Simulation summary

* Hg2SSe in P3m1: LDA volume of the unit cell 106.3 Å³, number of atoms in the cell 4
* Ag2TiGaO4 in C2/m: PBEsol volume of the unit cell (Z = 2) 192.9 Å³
* Ti2NP in R-3m: PET-OMAD-S (machine-learned potential) volume of the unit cell (hexagonal axes) 143.3 Å³, number of formula units Z 3
* Zn2SnSb2Te in R3m: r2SCAN+rVV10 volume of the unit cell (hexagonal axes) 541.6 Å³, number of atoms in the cell 18, volume per atom 30.09 Å³
* KMnSnCl5 in C2/c: r2SCAN+U+rVV10 volume of the unit cell 963.8 Å³, number of formula units Z 4, volume per atom 30.12 Å³
* SrRhO6I in P312: PBEsol volume of the unit cell 125.7 Å³, number of atoms in the cell 9
* MoRh2Cu in Pmmn: r²SCAN volume of the unit cell 108.6 Å³, number of atoms in the cell 8, volume per atom 13.57 Å³
* MgLa2SiO6 in I4/m: PBEsol volume of the unit cell (Z = 2) 218.5 Å³
* Ga3PO7 in R3m: SevenNet-0 (machine-learned potential) volume of the unit cell (hexagonal axes, Z = 3) 379.2 Å³
* ZrTiC2 in Pmmn: PET-OMAD-S (machine-learned potential) (remark: doubtful: it relaxed to a cell whose proportions differ from the given one's by over 8%) volume of the unit cell 89.00 Å³, number of atoms in the cell 8, volume per atom 11.13 Å³
* CsBiNb2O7 in Pmc21: HSE06 volume of the unit cell (Z = 2) 345.2 Å³
* Na4InRh3O8 in R-3m: r²SCAN volume of the unit cell (hexagonal axes, 48 atoms) 534.2 Å³
* Zr5TaFe4 in P4/mmm: r²SCAN volume of the unit cell (Z = 1) 170.8 Å³
* Cu2MnI4 in I-42m: r2SCAN+U+rVV10 volume of the unit cell (Z = 2) 437.9 Å³
* TiNb2Pt in Ama2: PET-OMAD-S (machine-learned potential) volume of the unit cell (16 atoms) 262.5 Å³, volume per atom 16.41 Å³
* Ni2InSb in P21: PBEsol volume of the unit cell 129.1 Å³, number of atoms in the cell 8